Q: What does r²SCAN+U give for CsNiTc2O8 (P-1)?
A: The computed band gap in the semiconducting spin channel is 3.14 eV.

Task: estimate the r²SCAN+rVV10 result for PaOI (C2/m, no. 12).
Answer: computed band gap in the semiconducting spin channel 0.67 eV

Q: What does r²SCAN+U give for Ca7NiIr2O12 (R32, no. 155)?
A: The computed band gap in the semiconducting spin channel is 2.01 eV.

Task: estimate the r²SCAN+U result for TlNi(SO4)2 (C2/m, no. 12).
Answer: computed band gap in the semiconducting spin channel 3.49 eV